With r²SCAN, we obtain for SrCaPt10 (Pmmm) a convex hull distance ΔE_hull of 2 meV/atom, a cohesive energy of the solid of 5.65 eV atom⁻¹, a density of states at the Fermi energy of 0.54 per eV per atom, an unrenormalized Sommerfeld coefficient γ0 of 15.2 mJ/(mol K²), a theoretical density of 15.62 g cm⁻³ and a ΔHf (incl. SOC) of -0.568 eV atom⁻¹.
Calculations on tetragonal Ag1 Au1 Mg2 (No. 123) with r²SCAN yield a convex hull distance ΔE_hull of 14 meV/atom, a cohesive energy of the solid of 2.85 eV atom⁻¹, a density of states at the Fermi energy of 0.27 per eV per atom, an unrenormalized Sommerfeld coefficient γ0 of 2.56 mJ/(mol K²), a theoretical density of 8.29 g cm⁻³ and a ΔHf (incl. SOC) of -0.424 eV atom⁻¹.
Calculations on tetragonal Al2 Fe1 Ti2 (No. 141) with r²SCAN yield a convex hull distance ΔE_hull of 121 meV/atom, a cohesive energy of the solid of 4.52 eV atom⁻¹, a density of states at the Fermi energy of 0.20 per eV per atom, an unrenormalized Sommerfeld coefficient γ0 of 2.35 mJ/(mol K²) and a theoretical density of 4.36 g cm⁻³.
With r²SCAN, we obtain for hexagonal In2 Y1 (No. 191) a convex hull distance ΔE_hull of 48 meV/atom, a cohesive energy of the solid of 3.52 eV atom⁻¹, a density of states at the Fermi energy of 0.45 per eV per atom, an unrenormalized Sommerfeld coefficient γ0 of 3.15 mJ/(mol K²) and a theoretical density of 7.00 g cm⁻³.
With r²SCAN, we obtain for tetragonal Mg2 Pd1 Rh2 Sc5 (No. 127) a convex hull distance ΔE_hull of 57 meV/atom, a cohesive energy of the solid of 4.44 eV atom⁻¹, a density of states at the Fermi energy of 0.85 per eV per atom, an unrenormalized Sommerfeld coefficient γ0 of 20.1 mJ/(mol K²) and a theoretical density of 4.74 g cm⁻³.
Calculations on cubic Bi1 Co1 Sc1 (No. 216) with r²SCAN yield a convex hull distance ΔE_hull of 230 meV/atom, a cohesive energy of the solid of 4.02 eV atom⁻¹, a density of states at the Fermi energy of 0.86 per eV per atom, an unrenormalized Sommerfeld coefficient γ0 of 6.06 mJ/(mol K²), a theoretical density of 8.52 g cm⁻³ and a ΔHf (incl. SOC) of -0.295 eV atom⁻¹.
Calculations on trigonal Cs3 F9 K1 Tl2 (No. 164) with r²SCAN yield a convex hull distance ΔE_hull of 60 meV/atom, a cohesive energy of the solid of 3.55 eV atom⁻¹, a density of states at the Fermi energy of 0.12 per eV per atom, an unrenormalized Sommerfeld coefficient γ0 of 4.2 mJ/(mol K²), a theoretical density of 5.45 g cm⁻³ and a ΔHf (incl. SOC) of -2.529 eV atom⁻¹.
Calculations on triclinic Nb1 Ta2 Ti4 (No. 2) with r²SCAN yield a convex hull distance ΔE_hull of 69 meV/atom, a cohesive energy of the solid of 5.80 eV atom⁻¹, a density of states at the Fermi energy of 1.41 per eV per atom, an unrenormalized Sommerfeld coefficient γ0 of 23.24 mJ/(mol K²), a theoretical density of 8.70 g cm⁻³ and a ΔHf (incl. SOC) of 0.063 eV atom⁻¹.